DFT results

Formula & Space group & Functional & Result \\
\hline
Ti2N2ICl & Pmmn & r2SCAN meta-GGA & volume of the conventional unit cell 233.9 Å³; number of formula units Z 2 \\
Cs4RbKSb2 & P-6m2 & HSE06 hybrid DFT & conventional cell volume 421.5 Å³; number of atoms in the cell 8; volume per atom 52.68 Å³ \\
orthorhombic Cs3TaTe2Po2 & Fmm2, #42 & mBEEF & cell volume (32 atoms) 1686 Å³; volume per atom 52.70 Å³ \\
trigonal Na8Tl7Ni8FeF48 & P312, #149 & HSE06 hybrid DFT & unit-cell volume (Z = 1) 1018 Å³ \\
orthorhombic Hg2ZnTe3 & Imm2, #44 & Stillinger-Weber (force field) & unit-cell volume 381.8 Å³; number of formula units Z 2; volume per atom 31.81 Å³ \\
Pt & Fm-3m & DFT (PBE) & unit cell volume 62.43 Å³; number of atoms in the cell 4 \\
hexagonal V4AuC2S & P-6m2, #187 & r2SCAN meta-GGA & volume of the conventional unit cell 94.48 Å³; number of formula units Z 1; volume per atom 11.81 Å³ \\
KNaNiF4 & Fmm2 & PET-OMat-S+D3(BJ) (machine-learned potential) & cell volume 395.4 Å³; number of atoms in the cell 28; volume per atom 14.12 Å³ \\
orthorhombic Ca3Sn5 & Cmcm, #63 & HSE06 hybrid DFT & unit cell volume (Z = 4) 910.4 Å³ \\
hexagonal chromium arsenide & P63/mmc, #194 & r2SCAN meta-GGA & cell volume V (4 atoms) 66.84 Å³ \\
NaPb2OsO6 & P21/c & r2SCAN meta-GGA & unit-cell volume (20 atoms) 272.8 Å³ \\
cubic Na4BrCl3 & Pm-3m, #221 & DFT (PBEsol) & cell volume V 185.3 Å³; number of formula units Z 1 \\